Simulation summary

## HfNbN (space group P4/nmm)
r2SCAN+SOC results
conventional cell volume (Z = 2): 84.26 Å³

## FrWCl7 (francium tungsten chloride) (space group No. 19)
DFT (r2SCAN) results
unit cell volume (Z = 4): 1063 Å³

## CsNa2YCl6 (cesium sodium yttrium chloride) (space group No. 146)
PET-OMAD-S (machine-learned potential) results
cell volume V (hexagonal axes): 877.6 Å³
number of formula units Z: 3

## Zr3Ti6C2N (space group C2/m)
PET-MAD-S 1.6 (machine-learned potential) results
unit cell volume (Z = 2): 371.0 Å³

## Ru-Cu compound RuCu (space group No. 156)
MACE-MPA-0 (machine-learned potential) results
volume of the conventional unit cell: 105.1 Å³
number of atoms in the cell: 8

## La2Rh2O7 (lanthanum rhodium oxide) (space group No. 227)
DFT (r2SCAN) results
cell volume: 1145 Å³
number of formula units Z: 8

## PbTbCuSe3 (lead terbium copper selenide) (space group No. 62)
DFT (r2SCAN) results
cell volume: 586.6 Å³
number of formula units Z: 4
volume per atom: 24.44 Å³

## HfGe2 (hafnium germanide) (space group No. 180)
DFT-PBEsol results
unit-cell volume: 155.1 Å³
number of atoms in the cell: 9
volume per atom: 17.23 Å³